Simulation summary

r²SCAN+rVV10 run on SnCdRb2Cl6 [R-3] finished: electron DOS effective mass = 0.85 mₑ, conduction-band effective DOS at room temperature = 2e+19 per cm³, energy separation between the two lowest conduction bands = 1.67 eV, hole effective mass = 0.84 mₑ, hole DOS effective mass = 2.7 mₑ, hole effective density of states (Nv) at room temperature = 1.1e+20 per cm³
r²SCAN run on BiPd8Ca3 [R3m] finished: spectral width of the hyperbolic regime = 0.00 eV, ⟨ε_2^inter⟩ (800–2500 nm) = 37
r²SCAN+rVV10 run on CrK2S3 [C2/c] finished: mean Cr spin magnetic moment including the spin polarization it induces = 2 μB
TASK run on Cu2B2SeS3 [C2] finished: theoretical TASK band gap indirectness (E_dir − E_g) = 0.00 eV